First-principles data

At the GGA-PBEsol level, CsLaRh4As4 (P4/mmm) shows a unit cell volume (10 atoms) of 208.5 Å³ and a volume per atom of 20.85 Å³.
At the r²SCAN+rVV10+SOC level, MgBeSi2As4 (I-4, No. 82) shows a unit cell volume (Z = 2) of 335.8 Å³.
At the PET-OMat-S (machine-learned potential) level, Mg2PbGeN4 (Pmn2_1, No. 31) shows a unit cell volume of 219.6 Å³ and a number of formula units Z of 2.
At the r²SCAN level, Al17O21N3 (P1) shows a unit cell volume of 375.2 Å³, a number of atoms in the cell of 41 and a volume per atom of 9.150 Å³.
According to r²SCAN, WBAs (Cmcm, No. 63) has a unit cell volume (Z = 4) of 167.9 Å³ and a volume per atom of 13.99 Å³.
At the r²SCAN level, epsilon-Cu3Sn (Cmcm, No. 63) shows a unit cell volume of 1122 Å³ and a number of formula units Z of 20.
At the r²SCAN level, CrThS3 (P2_1/m, No. 11) shows a unit cell volume of 208.6 Å³ and a number of formula units Z of 2.
According to GGA-PBEsol, T′-lanthanum copper oxide has a unit cell volume of 196.5 Å³, a number of atoms in the cell of 14 and a volume per atom of 14.03 Å³.
At the GGA-PBE level, ScTaO4 (scandium orthotantalate) (P-4m2, No. 115) shows a unit cell volume (Z = 1) of 64.99 Å³.
According to GGA-PBE, rock-salt HfC (Fm-3m) has a unit cell volume (8 atoms) of 100.8 Å³.
At the GGA-PBEsol level, Sc2O3 (scandium(III) oxide) (R-3, No. 148) shows a unit cell volume (hexagonal axes) of 366.1 Å³ and a number of atoms in the cell of 30.
At the LAK level, MoAgNi2 (I4/mmm, No. 139) shows a unit cell volume of 111.8 Å³ and a number of formula units Z of 2.
At the r²SCAN level, Mg6AlBi (Amm2, No. 38) shows a unit cell volume of 362.1 Å³ and a number of atoms in the cell of 16.
According to r²SCAN, Na2CaGe (Pmmn) has a unit cell volume of 211.3 Å³, a number of atoms in the cell of 8 and a volume per atom of 26.41 Å³.
According to revTPSS, NaB3O5 (P21/c) has a unit cell volume of 1237 Å³ and a number of atoms in the cell of 108.
At the r²SCAN level, Tl3NbS4 (I-43m) shows a unit cell volume (Z = 2) of 462.1 Å³.